Calculated properties

Formula  Space group  Method  Result
LaIBr  P2<sub>1</sub>/m  r2SCAN+D3(BJ)-ATM  conventional cell volume (6 atoms) 224.1 Å³; volume per atom 37.35 Å³
CoNiPt<sub>2</sub>  P4/mmm  r2SCAN  conventional cell volume 52.88 Å³; number of atoms in the cell 4